Computed values

Q: What does r²SCAN+U and HSE06 give for MoFeO4Cl [P4/nmm, No. 129]?
A: The highest polar LO phonon frequency is 993 1/cm.

Task: estimate the r2SCAN result for a neutral Sc vacancy defect in Sc$_7$Si$_2$Te$_2$ [Imm2, no. 44] (site 2a at 0 0 0, Sc-rich).
Answer: energy of formation 1.45 eV

Q: What does optPBE-vdW give for In$_3$AlP$_2$As$_2$ [Amm2, no. 38] (+1.5% uniaxial strain along [001])?
A: The total energy per atom referenced to zero strain is 1.005 meV/atom and the σ (uniaxial, tension positive) is 0.829 GPa.

Task: estimate the r2SCAN result for Bi2FeO6 [P-1] (temperature: 300).
Answer: four-phonon scattering rate of heat-carrying phonons normalized to their total rate at 300 K (Boltzmann equation, r2SCAN functional) 8.8 % and Λ$_{50}$ at 300 K (phonon BTE, r2SCAN) 26.3 nm

Q: What does r2SCAN give for TaNbV$_2$Ni$_2$ [Amm2, no. 38]?
A: The average volume per atom is 13.8 A^3/atom.

Q: What does r²SCAN+rVV10 give for La$_3$GaN [Pm$\bar{3}$m, no. 221] (remark: metallic, and in good metals electrons carry most of the heat)?
A: The Pugh's ductility index (B/G) is 1.58, the longitudinal sound velocity is 4.54 km s⁻¹, the v$_t$ is 2.66 km s⁻¹, the average sound velocity is 2.95 km s⁻¹, the Θ$_D$ is 297 K and the κ$_L$,min is 0.63 W m-1 K-1.

Task: estimate the PBEsol+DMFT result for Ta$_3$V$_2$Al$_6$ [Cmmm, no. 65].
Answer: maximum dynamically screened moment of a d shell in the paramagnetic state 0.474 μB, largest unscreened (instantaneous) d-shell local moment 1.988 μB and quasiparticle mass renormalization 1.271

Task: estimate the r²SCAN0 result for Ba$_3$In$_4$O$_9$ [R32, no. 155].
Answer: calculated energy gap 4.32 eV